DFT results

crystal	symmetry	case	functional	mean screening shift of Ni 2p3/2 [eV]
Ni2Pd3	I4/mmm	element: Ni	r2SCAN	-1.03